Computed values

* GaLa₃Si₂ [Pnma]: r²SCAN largest sphere-integrated spin magnetic moment 0.19 Bohr magnetons, average spin splitting within 1 eV below the valence band maximum 0.017 eV, average spin splitting in the lowest 1 eV of unoccupied states 0.024 eV, largest transport spin polarization 16 %, energy change from the most favourable altermagnetic order to the most favourable competing order 3.4 meV per magnetic atom
* GdSn3 [Pm-3m]: r²SCAN largest sphere-integrated spin magnetic moment 7.13 Bohr magnetons
* Cu₂GdO₄ [I4₁/a]: r²SCAN largest sphere-integrated spin magnetic moment 6.89 Bohr magnetons, average spin splitting within 1 eV below the valence band maximum 0.030 eV, average spin splitting in the lowest 1 eV of unoccupied states 0.066 eV
* Mn₂Sn [Pnma]: r²SCAN largest sphere-integrated spin magnetic moment 3.85 Bohr magnetons, energy change from the most favourable altermagnetic order to the most favourable competing order -34 meV per magnetic atom